Calculated properties

crystal & symmetry & functional & result \\
\hline
Ca4PdGa3 & #25 & r²SCAN & energy above hull 26 meV/atom; cohesive energy 3.20 eV/atom; states at Fermi level 0.51 per eV per atom; unenhanced Sommerfeld coefficient 9.60 mJ/(mol K²); density 3.86 g/cm³ \\
Li3Ni2PtO6 & C2/m & r2SCAN+U & energy above hull 4 meV/atom; states at Fermi level 0.48 per eV per atom; unenhanced Sommerfeld coefficient 13.6 mJ/(mol K²); density 6.56 g/cm³; formation energy with spin-orbit coupling -1.502 eV/atom \\
MnCrVS4 & Cm & r²SCAN & energy above hull 62 meV/atom; cohesive energy 4.41 eV/atom; states at Fermi level 0.08 per eV per atom; unenhanced Sommerfeld coefficient 1.33 mJ/(mol K²); density 4.00 g/cm³ \\
Sr2CaPd & #62 & r²SCAN & energy above hull 20 meV/atom; cohesive energy 2.81 eV/atom; states at Fermi level 0.60 per eV per atom; unenhanced Sommerfeld coefficient 5.64 mJ/(mol K²); density 3.63 g/cm³ \\
RhPt2Cu & #65 & r²SCAN & energy above hull 0.0 meV/atom; cohesive energy 5.29 eV/atom; states at Fermi level 0.81 per eV per atom; unenhanced Sommerfeld coefficient 7.64 mJ/(mol K²); density 16.46 g/cm³; formation energy with spin-orbit coupling -0.118 eV/atom \\
Nb2AuIn & #139 & r²SCAN & energy above hull 17 meV/atom; cohesive energy 4.85 eV/atom; states at Fermi level 0.67 per eV per atom; unenhanced Sommerfeld coefficient 6.36 mJ/(mol K²); density 11.34 g/cm³; formation energy with spin-orbit coupling -0.200 eV/atom \\
NdRuSi3 & #107 & r²SCAN & energy above hull 14 meV/atom; states at Fermi level 0.34 per eV per atom; unenhanced Sommerfeld coefficient 4.00 mJ/(mol K²); density 6.20 g/cm³ \\
Co4Ni15Ge & #123 & r²SCAN & energy above hull 30 meV/atom; cohesive energy 4.66 eV/atom; states at Fermi level 0.99 per eV per atom; unenhanced Sommerfeld coefficient 46.8 mJ/(mol K²); density 9.19 g/cm³ \\
AgCuHgSnS4 & #82 & r²SCAN & energy above hull 2 meV/atom; cohesive energy 3.14 eV/atom; states at Fermi level 0.003 per eV per atom; unenhanced Sommerfeld coefficient 0.056 mJ/(mol K²); density 5.61 g/cm³; formation energy with spin-orbit coupling -0.348 eV/atom \\
SrHfIr2Al & #119 & r²SCAN & energy above hull 53 meV/atom; cohesive energy 6.00 eV/atom; states at Fermi level 0.48 per eV per atom; unenhanced Sommerfeld coefficient 5.65 mJ/(mol K²); density 10.84 g/cm³; formation energy with spin-orbit coupling -0.787 eV/atom \\
Ba6Au5As & Immm & r²SCAN & energy above hull 43 meV/atom; cohesive energy 3.55 eV/atom; states at Fermi level 0.71 per eV per atom; unenhanced Sommerfeld coefficient 20.2 mJ/(mol K²); density 8.18 g/cm³; formation energy with spin-orbit coupling -0.855 eV/atom \\
La2Pd5P2 & #123 & r²SCAN & energy above hull 97 meV/atom; cohesive energy 4.87 eV/atom; states at Fermi level 0.23 per eV per atom; unenhanced Sommerfeld coefficient 4.77 mJ/(mol K²); density 8.86 g/cm³ \\
Pd9Ag2Sb & #123 & r²SCAN & energy above hull 29 meV/atom; cohesive energy 3.92 eV/atom; states at Fermi level 0.68 per eV per atom; unenhanced Sommerfeld coefficient 19.3 mJ/(mol K²); density 11.42 g/cm³; formation energy with spin-orbit coupling -0.154 eV/atom \\
Y3Mg3CuZn2 & #189 & r²SCAN & energy above hull 0.0 meV/atom; cohesive energy 2.99 eV/atom; states at Fermi level 0.79 per eV per atom; unenhanced Sommerfeld coefficient 16.65 mJ/(mol K²); density 4.43 g/cm³ \\
Ti5Ru6Sb & Immm & r²SCAN & energy above hull 6 meV/atom; cohesive energy 6.05 eV/atom; states at Fermi level 0.24 per eV per atom; unenhanced Sommerfeld coefficient 6.6 mJ/(mol K²); density 9.11 g/cm³; formation energy with spin-orbit coupling -0.738 eV/atom \\
Mg6Cu6Zn & #191 & r²SCAN & energy above hull 99 meV/atom; cohesive energy 2.74 eV/atom; states at Fermi level 0.30 per eV per atom; unenhanced Sommerfeld coefficient 9.2 mJ/(mol K²); density 4.81 g/cm³ \\
SrRuSn4 & I4/mcm & r²SCAN & energy above hull 81 meV/atom; cohesive energy 3.82 eV/atom; states at Fermi level 0.34 per eV per atom; unenhanced Sommerfeld coefficient 4.80 mJ/(mol K²); density 6.86 g/cm³; formation energy with spin-orbit coupling -0.301 eV/atom \\
Y3Mg3CuSn2 & #189 & r²SCAN & energy above hull 0.0 meV/atom; cohesive energy 3.68 eV/atom; states at Fermi level 0.30 per eV per atom; unenhanced Sommerfeld coefficient 6.39 mJ/(mol K²); density 4.97 g/cm³; formation energy with spin-orbit coupling -0.576 eV/atom \\
SrCaAu2Zn2 & #164 & r²SCAN & energy above hull 9 meV/atom; cohesive energy 2.91 eV/atom; states at Fermi level 0.52 per eV per atom; unenhanced Sommerfeld coefficient 7.44 mJ/(mol K²); density 7.72 g/cm³; formation energy with spin-orbit coupling -0.644 eV/atom \\
V12PdSn3 & #47 & r²SCAN & energy above hull 33 meV/atom; cohesive energy 4.49 eV/atom; states at Fermi level 0.99 per eV per atom; unenhanced Sommerfeld coefficient 37.3 mJ/(mol K²); density 7.36 g/cm³; formation energy with spin-orbit coupling -0.121 eV/atom \\
Ca2Rh2Zn3Ga & #8 & r²SCAN & energy above hull 47 meV/atom; cohesive energy 3.30 eV/atom; states at Fermi level 0.34 per eV per atom; unenhanced Sommerfeld coefficient 6.40 mJ/(mol K²); density 6.13 g/cm³ \\
Zr3TaSi2 & Fmm2 & r²SCAN & energy above hull 44 meV/atom; cohesive energy 6.49 eV/atom; states at Fermi level 0.41 per eV per atom; unenhanced Sommerfeld coefficient 5.76 mJ/(mol K²); density 7.70 g/cm³; formation energy with spin-orbit coupling -0.760 eV/atom \\
Ca3Pd2In2 & #57 & r²SCAN & energy above hull 0.0 meV/atom; cohesive energy 3.47 eV/atom; states at Fermi level 0.42 per eV per atom; unenhanced Sommerfeld coefficient 6.93 mJ/(mol K²); density 5.32 g/cm³ \\
Bi3NiMn2O9 & #15 & r2SCAN+U & energy above hull 68 meV/atom; states at Fermi level 0.07 per eV per atom; unenhanced Sommerfeld coefficient 2.6 mJ/(mol K²); density 8.86 g/cm³; formation energy with spin-orbit coupling -1.425 eV/atom \\